We ran r2SCAN on Cu5Ga2S7 (C2) and found that its volume of the conventional unit cell (Z = 2) is 505.1 Å³.
When WMo2Te6 (Cm) is calculated with r2SCAN+rVV10, the volume of the conventional unit cell (Z = 2) is 465.3 Å³ and the volume per atom is 25.85 Å³.
When CdTaVO6 (Cm) is calculated with CHGNet 0.3.0 (machine-learned potential), the volume of the conventional unit cell (18 atoms) is 234.8 Å³.
When orthorhombic tungsten monoboride is calculated with r2SCAN, the volume of the conventional unit cell is 82.80 Å³ and the number of formula units Z is 4.
We ran r2SCAN on SmNiSb2 (P4/nmm) and found that its volume of the conventional unit cell (Z = 2) is 183.7 Å³.
When Mg12GeAs3N4 (Im-3m) is calculated with r2SCAN, the volume of the conventional unit cell is 598.0 Å³ and the number of atoms in the cell is 40.
We ran r2SCAN+rVV10 on Sc5IrZn4 (P4/mmm) and found that its volume of the conventional unit cell is 178.6 Å³, its number of atoms in the cell is 10 and its volume per atom is 17.86 Å³.
When MgCd2C3N6 (C2/m) is calculated with SevenNet-0 (machine-learned potential), the volume of the conventional unit cell is 306.5 Å³ and the number of atoms in the cell is 24.
When CsBOS (R3m) is calculated with r2SCAN+rVV10, the volume of the conventional unit cell (hexagonal axes) is 919.1 Å³ and the number of formula units Z is 9.
When InBNAs (R3m) is calculated with LDA, the volume of the conventional unit cell (hexagonal axes) is 172.3 Å³ and the number of formula units Z is 3.
We ran r2SCAN on Sc5Pt3 (P4/ncc) and found that its volume of the conventional unit cell is 638.1 Å³, its number of formula units Z is 4 and its volume per atom is 19.94 Å³.
When NOClF4 (I4cm) is calculated with PBEsol+D3(BJ), the volume of the conventional unit cell is 354.1 Å³ and the number of formula units Z is 4.
When TiSn3Se8 (P2/m) is calculated with r2SCAN+D3(BJ), the volume of the conventional unit cell (12 atoms) is 304.9 Å³.
We ran SCAN0 on Li2ZnSiTe4 (I-4) and found that its volume of the conventional unit cell (Z = 2) is 461.6 Å³.
We ran r2SCAN+D3(BJ) on V4Se3S5 (Cm) and found that its volume of the conventional unit cell is 454.3 Å³ and its number of formula units Z is 2.
When ordered Si0.5Sn0.5 (P4122) is calculated with MS2, the volume of the conventional unit cell (8 atoms) is 213.3 Å³ and the volume per atom is 26.66 Å³.